First-principles data

formula; space group; functional; rms displacement along one axis at 298 K (Ca) [Å]; rms displacement along one axis at 298 K (Ni) [Å]; rms displacement along one axis at 298 K (Pd) [Å]; rms displacement along one axis at 298 K (O) [Å]
Ca3Ni3PdO8; R-3m; r2SCAN+U; 0.073; 0.067; 0.053; 0.071